DFT results

r2SCAN meta-GGA predicts that Sc₆SiSe₅ in #12 has a −ΔE for reaction with Mg(s) of 0.00 eV per Mg atom and a relative mass increase Δm/m_0 for the first Mg uptake step of 0.0 %.